{"formula": "SrCuTe2", "sg": "P4/nmm", "xc": "r²SCAN", "cell volume V [Å³]": 236.9, "number of atoms in the cell": 8}